- CuMnSnSe4 (Imma), 119Sn Mössbauer spectrum: DFT-r2SCAN isomer shift against CaSnO3 or SnO2 (Sn) 1.62 mm/s, quadrupole splitting (Sn) 0.24 mm/s, field gradient Vzz (Sn) -2.84 ×10²¹ V/m², field gradient's asymmetry (Sn) 0.34
- Dy4Ni13C4 (Cmmm): DFT-r2SCAN (remark: metallic, and in good metals electrons carry most of the heat) bulk over shear modulus 2.48, longitudinal sound speed 5.40 km/s, transverse sound speed 2.76 km/s, mean sound speed 3.10 km/s, Debye temperature 396 K, minimum lattice thermal conductivity 1.1 W/(m K)
- Mo<sub>2</sub>SbO<sub>8</sub> (P-3m1, trigonal): r2SCAN+U+rVV10 mean Bader basin volume (Mo) 11.1 Å³, mean Bader basin volume (Sb) 10.7 Å³, mean Bader basin volume (O) 17.2 Å³
- B-Ta<sub>2</sub>O<sub>5</sub>, point defect W<sub>i</sub>: DFT-HSE06 (remark: further charges may be stable) transition level above valence band (+2/+1) 3.51 eV, transition level below conduction band (+2/+1) 1.19 eV, transition level above valence band (+1/0) 3.70 eV, transition level below conduction band (+1/0) 1.00 eV
- ordered In<sub>0.5</sub>Al<sub>0.5</sub>P<sub>0.5</sub>As<sub>0.5</sub> (P-4m2, tetragonal), using the InAlPSb cell parameters: DFT-HSE06 computed smallest direct gap 1.107 eV
- ZnBeSi2N4 (I-4): DFT-r2SCAN density-of-states mass of the electrons 0.47 mₑ, density-of-states mass of the holes 5.10 mₑ, electrons' least distance to the next band, among the states near their edge 0.84 eV, electron mass in the lightest direction 0.38 mₑ, electron mass in the heaviest direction 0.73 mₑ, distance from the electrons' edge to the other spin's 0.00 eV
- crednerite (CuMnO<sub>2</sub>): rev-vdW-DF2 elastic constant C33 370 GPa, elastic constant C44 28.9 GPa, elastic constant C66 39.4 GPa
- CdTe<sub>3</sub> (Im-3m, cubic): DFT-r2SCAN net magnetic moment 0.00 μB per atom
- Ba4Pt3Ag (Pmm2): DFT-r2SCAN mean Bader charge (Ba) 1.21 e, mean Bader charge (Pt) -1.35 e, mean Bader charge (Ag) -0.79 e
- CsRb<sub>2</sub>PtO<sub>4</sub> (Immm, orthorhombic): r2SCAN shifted to the HSE06 gap refractive index at 589 nm (along a) 1.82, refractive index at 589 nm (along b) 2.65, refractive index at 589 nm (along c) 2.51
- Mo(110)–TaC(110) interface: r2SCAN+rVV10 work of separation 5.20 J/m², work of adhesion (at most twice the metal's surface energy) 5.20 J/m², contact angle 57.1 degrees, spacing 1.97 Å
- CaMg<sub>3</sub>(CO<sub>3</sub>)<sub>4</sub> (R-3, rhombohedral): DFT-r2SCAN bulk modulus 108 GPa
- CsTbCdTe<sub>3</sub> (Cmcm, orthorhombic): r2SCAN+rVV10 (remark: without LO-TO splitting) highest zone-center phonon frequency 168 cm⁻¹
- LiGe (I4<sub>1</sub>/a, tetragonal): DFT-r2SCAN absorption of a small sphere in water (400 to 700 nm) 11 μm²/μm³, absorption of a small sphere in water (700 to 1350 nm) 3.1 μm²/μm³
- Ba7SbS5 (Cmcm): r2SCAN+rVV10 computed band gap with spin-orbit coupling 0.00 eV
- AlBiTe (Pnma, orthorhombic): LAK onset of strong absorption (10 per μm) 1.994 eV, reflectance at 589 nm 37.79 %, refractive index at 589 nm 4.091, extinction coefficient at 589 nm 0.622, refractive index at 193 nm 1.108, extinction coefficient at 193 nm 1.988